* As4 Mg3 Na2 Sn1 [Cm]: HSE theoretical smallest direct gap 0.32 eV, theoretical SOC-corrected band gap 0.23 eV, theoretical lowest direct bandgap including spin-orbit interaction 0.23 eV
* Cu2 Hf1 Pd5 [I4/mmm]: r²SCAN principal EFG component Vzz at the Hf site -2.92 ×10²¹ V/m², ηQ(Hf) 0.00, magnitude of the Hf quadrupole coupling constant 238 MHz, highest Hf NQR frequency 51.0 MHz, principal EFG component Vzz at the Cu site 0.13 ×10²¹ V/m², ηQ(Cu) 0.00
* FeSn4 [P4/mmm]: r²SCAN ρλ along the worst axis 21.0 ×10⁻¹⁶ Ω m²
* Hf1 Mg2 Zr1 [P4mm]: r²SCAN bare plasma frequency ωpl 4.03 eV, root-mean-square Fermi velocity 5.31 ×10⁵ m/s, figure of merit ρ0λ 18.6 ×10⁻¹⁶ Ω m², lowest plasma frequency ωp 3.03 eV, largest principal plasma frequency 4.44 eV, figure of merit ρλ along the optimal transport axis 15.1 ×10⁻¹⁶ Ω m²
* F4 In1 V1(31-1) surface [C2/c], top layer F, then F and F, from the bulk band edges: r2SCAN+U surface electron affinity 4.08 eV
* B2 Cr1 Ni1 O6 [R-3]: r2SCAN+U magnetic moment 0.00 μB per atom
* SrNiSO6 [P312], +1% biaxial strain in the (0001) plane, other dimensions held: HSE mean nearest-neighbour distance 1.770 Å, shortest Ni nearest-neighbour distance 1.861 Å, maximum first-shell Ni–neighbour separation r_max 1.861 Å
* Al4 Pd2 Y1 [Pnma]: r²SCAN reflectance at 450 nm 45 %, reflectance at 550 nm 47 %, reflectance at 633 nm 55 %, reflectance at 650 nm 56 %
* Ga3O3(PO4) [R3m], interstitial Ga: HSE transition level (+/3+) above Ev 3.87 eV, transition level (+/3+) below Ec 1.57 eV
* Cl6 Cs2 Cu2 Mn1 [C2/m]: r2SCAN+U+rVV10 magnetic moment 0.00 μB per atom
* Lu3 O6 Sc1 [R-3], electron carriers: r2SCAN + spin-orbit coupling peak τ-scaled power factor σS²/τ at 300 K 2.8 ×10¹⁰ W/(m K² s), peak τ-scaled power factor σS²/τ at 600 K 7.1 ×10¹⁰ W/(m K² s), peak τ-scaled power factor σS²/τ at 900 K 11 ×10¹⁰ W/(m K² s)
* In2 Mn1 Ni9 [P4/mmm]: r²SCAN ρλ along the worst axis 13.1 ×10⁻¹⁶ Ω m², transport spin polarisation 50 %
* Ca5Ge3/Si(001): r²SCAN interfacial energy per unit area (γ_int) 0.16 J/m²
* Ni2Ge [P63/mmc], +1% biaxial strain in the (11-20) plane: HSE lowest optical-branch frequency at the BZ center (negative for an imaginary mode) 95.24 cm-1
* Nb1 Ta1 Ti2 [Pmm2], 1 + 1 superlattice: GGA-PBEsol E_f 0.05 eV/atom
* Br1 F2 Y1 [R-3m]: r2SCAN+rVV10 energy cost of exfoliation per unit area (ΔE_exf) 13.2 meV Å⁻², energy of exfoliation 22 meV/atom, monolayer ionization potential 7.99 eV, χ (monolayer) 2.48 eV, out-of-plane distance between a layer's outermost nuclei 7.26 Å
* TaSbF10 [P-1]: r2SCAN+rVV10 ΔE(VB1–VB2) 0.00 eV
* As2 Cr1 O7 Zn1 [P21/c]: HSE theoretical energy gap 2.14 eV
* FeNiSe2 [Pnnm]: PBEsol+DMFT highest long-lived on-site d-electron moment in the paramagnetic (PM) phase 1.677 μ_B, largest instantaneous d-electron local moment 2.274 μ_B, quasiparticle mass renormalisation 2.756
* F2 La2 O7 Ta2 [C2/m], electron carriers: HSE06 + spin-orbit coupling peak τ-scaled power factor σS²/τ at 300 K 14 ×10¹⁰ W/(m K² s), peak τ-scaled power factor σS²/τ at 600 K 25 ×10¹⁰ W/(m K² s), peak τ-scaled power factor σS²/τ at 900 K 32 ×10¹⁰ W/(m K² s)
* Hf1 Ni3 [R-3m]: r2SCAN + spin-orbit coupling (remark: The undoped crystal's own electrons and holes change the coefficient by 10 μV/K or more up to 10²¹ per cm³ at 300 K, up to 10²¹ at 600 K and up to 10²¹ at 900 K, and the second set's often at heavier doping and lower temperature too. Those values, of which some even have their sign reversed, hang on the overlap, and on giving electrons and holes the same relaxation time. HSE06 gives these bands no gap) σ/τ at zero doping and T = 300 K 89 ×10¹⁸ per Ω m s, σ/τ at zero doping and T = 600 K 90 ×10¹⁸ per Ω m s, σ/τ at zero doping and T = 900 K 94 ×10¹⁸ per Ω m s
* CsRbNa2S2 [P4mm]: PBEsol+D4 elastic constant C13 19.13 GPa, elastic constant C33 36.73 GPa, elastic constant C44 10.04 GPa, Poisson's ratio (Voigt–Reuss–Hill average) 0.288, aggregate compressional wave velocity VP 3.529 km/s, transverse sound velocity vt of the polycrystalline aggregate 1.925 km/s
* B2 Rh5 Sc2 W1 [P4/mbm]: r²SCAN absorption cross section per particle volume (C_abs/V) for a small sphere immersed in water, 400 to 700 nm 10 μm²/μm³, absorption cross section per particle volume (C_abs/V) for a small sphere immersed in water, 700 to 1350 nm 5.3 μm²/μm³
* Be1 Cd3 S4 [I-42m], Cd self-interstitial (Cd_i), in the growth that favours it most: r2SCAN with HSE06 band edges E_f(q = +2, EF = E_VBM) -0.98 eV